{"compound": "KLiS", "space_group": "P4/nmm", "method": "r²SCAN", "magnetic moment [μB per formula unit]": 0.00}
{"compound": "NaMo3Si6N12", "space_group": "P-62m", "method": "r²SCAN+rVV10", "total magnetic moment [μB/formula unit]": 0.00}
{"compound": "MnMoN2", "space_group": "P63/mmc", "method": "HSE", "remark": "other calculations of this phase find no net moment", "net moment [μB/formula unit]": 3.09}
{"compound": "cubic intermetallic PtTlPb", "space_group": "F4̄3m", "method": "r²SCAN+rVV10", "magnetic moment per formula unit [μB]": 0.00}
{"compound": "trigonal rubidium zinc chromium fluoride (RbZnCrF₆)", "space_group": "P312", "method": "GGA-PBEsol", "remark": "another spin order may be lower", "total magnetic moment per formula unit [μB]": 3.00}
{"compound": "tetragonal intermetallic Pd₁₂Au₃Al", "space_group": "P4/mmm", "method": "r²SCAN", "total magnetic moment [μB/formula unit]": 0.46}
{"compound": "tetragonal TlReO₄ (thallous perrhenate)", "space_group": "P4̄", "method": "r²SCAN", "net moment [μB/formula unit]": 0.00}
{"compound": "monoclinic intermetallic Co₄Ni₄Cu₅Ru", "space_group": "Pm", "method": "r²SCAN", "remark": "another spin order may be lower", "net moment [μB/formula unit]": 10.32}
{"compound": "Sb2OSeS", "space_group": "C2/m", "method": "r²SCAN+D4", "total magnetization per formula unit [Bohr magnetons]": 0.00}
{"compound": "Sc3Sb2N2", "space_group": "R-3m", "method": "r²SCAN", "magnetic moment per formula unit [μB]": 0.00}
{"compound": "hexagonal ZrN (zirconium(III) nitride)", "space_group": "P6₃/mmc", "method": "GGA-PBEsol", "total spin moment [μB/formula unit]": 0.00}
{"compound": "monoclinic intermetallic NpRu₆Al₅", "space_group": "C2/m", "method": "r²SCAN", "total magnetic moment per formula unit [μB]": 1.43}
{"compound": "orthorhombic intermetallic Fe₂IrPt₅", "space_group": "Pbam", "method": "r²SCAN", "magnetic moment [μB per formula unit]": 0.00}
{"compound": "rhombohedral intermetallic MgMnPt₄Al₂", "space_group": "R3̄m", "method": "r²SCAN", "total magnetization per formula unit [Bohr magnetons]": 4.5}
{"compound": "hexagonal ILi₃O", "space_group": "P6₃/mmc", "method": "GGA-PBE", "magnetic moment per formula unit [μB]": 0.00}
{"compound": "double perovskite CoFeLa₂O₆", "space_group": "R3̄", "method": "SCAN", "net magnetisation [μB per formula unit]": 5.0}
{"compound": "tetragonal B₂C₂Ca", "space_group": "I4/mcm", "method": "HSE", "magnetic moment [μB per formula unit]": 0.00}
{"compound": "rock-salt ZrC", "space_group": "Fm-3m", "method": "r²SCAN", "total spin moment [μB per formula unit]": 0.00}
{"compound": "monoclinic BrFeI", "space_group": "Cm", "method": "r²SCAN+U", "net moment per formula unit [μB]": 0.00}
{"compound": "hexagonal LiBC (lithium borocarbide)", "space_group": "P6̄m2", "method": "r²SCAN", "net moment [μB/formula unit]": 0.00}
{"compound": "tetragonal intermetallic Ni₂Pd₄Ag", "space_group": "I4/mmm", "method": "r²SCAN", "remark": "the magnetic order is undecided", "total magnetic moment [μB per formula unit]": 0.00}
{"compound": "monoclinic iron antimonide (Fe₄Sb₃)", "space_group": "C2/m", "method": "r²SCAN", "magnetic moment [μB/formula unit]": 10.31}
{"compound": "hexagonal sodium copper telluride (NaCuTe)", "space_group": "P6₃/mmc", "method": "r²SCAN+rVV10", "total magnetic moment per formula unit [μB]": 0.00}
{"compound": "tetragonal potassium rhodium germanide (K₃RhGe)", "space_group": "P4/nmm", "method": "r²SCAN", "total magnetic moment [μB/formula unit]": 0.00}